We ran r2SCAN with HSE06 band edges on V$_{O}$ in monoclinic bismuth arsenate [P2$_1$/c] (4e site at (0.36, 0.6, 0.03), most favorable growth conditions for the defect) and found that its E$_{form}$ at the VBM (q = +2) is -3.70 eV, its E$_{form}$ at the VBM (q = +1) is -1.38 eV, its E$_{form}$ at the VBM (q = 0) is 0.72 eV, its E$_{form}$ at the VBM (q = -1) is 4.81 eV and its E$_{form}$ at the VBM (q = -2) is 7.41 eV.

We ran r2SCAN shifted to the HSE06 gap on TlZn(SO4)Cl [P21/c] and found that its long-wavelength index of refraction is 1.76, its electronic part of the relative permittivity (ε$_{el}$) is 3.10, its refractive index at 589 nm is 1.79, its Δn(λ → ∞) is 0.036, its 589 nm birefringence is 0.037 and its Abbe no. is 40.

We ran r2SCAN+rVV10 with HSE06 band edges on Mg$_{Ga}$ in tetragonal silver gallium aluminum selenide Ag$_2$GaAlSe$_4$ [I$\bar{4}$] and found that its unpaired-electron count n$_{unp}$ at a net charge of 0 is 1 and its unpaired-electron count n$_{unp}$ at a net charge of -1 is 0.00.

When C6H16Cl2N2Pd [Cc] is calculated with r2SCAN+rVV10, the carbon 2p occupation number per atom is 3.1, the centroid of the occupied C 2p PDOS (E$_{VBM}$ = 0) is -5.20 eV, the chlorine 3p occupation number per atom is 5.6 and the centroid of the occupied Cl 3p PDOS (E$_{VBM}$ = 0) is -1.68 eV.

We ran r2SCAN+rVV10 on rhombohedral TlAtBr$_2$ [R$\bar{3}$m] and found that its effective mass of electrons in the (001) plane is 1.3 m_0 and its effective mass of electrons along the crystallographic c axis is 0.28 m_0.

When orthorhombic silver tin telluride AgSn$_2$Te$_3$ [Immm] is calculated with r2SCAN+rVV10 (remark: metallic, and in good metals electrons carry most of the heat), the Pugh ratio (K/G) is 2.45, the longitudinal elastic wave velocity (v$_l$) is 3.45 km s⁻¹, the shear-wave speed c$_s$ is 1.77 km s⁻¹, the average elastic wave velocity v$_m$ is 1.99 km s⁻¹, the Debye temperature (Θ$_D$) is 193 K and the amorphous limit of the lattice thermal conductivity is 0.42 W/m-K.

When Fm-3m Au(111) on Pmn21 Ag3PSe4(010) is calculated with r2SCAN+rVV10 (remark: this method failed a lab check: work of separation), the separation work is 0.988 J/m2.

When C18H12F4MnN2O6 [P-1] is calculated with r2SCAN+rVV10, the bulk elastic modulus is 26 GPa.

When Au2InSn4 [R-3m] is calculated with r2SCAN+SOC (remark: doubtful), the density of electronic states g(E) within roughly 0.2 eV on either side of the Fermi level is 0.400 states/eV per atom.

We ran DFT (r2SCAN) on orthorhombic Y$_2$ScRhGa$_3$Sn$_2$ [Amm2] and found that its reflectance at 450 nm is 50 %, its reflectance at 550 nm is 52 %, its reflectance at 633 nm is 52 % and its reflectance at 650 nm is 52 %.

We ran DFT (LDA) on Ba2BiTaO6 [C2/m] (+3% biaxial strain in the (100) plane, other dimensions held) and found that its E$_{strain}$ is 28.64 meV atom⁻¹ and its direction-averaged in-plane stress σ$_{ip}$ (positive for tension) is 9.254 GPa.

When monoclinic manganese iridium oxide MnIrO$_6$ [C2] is calculated with hybrid DFT (HSE06), the calculated bandgap is 1.52 eV.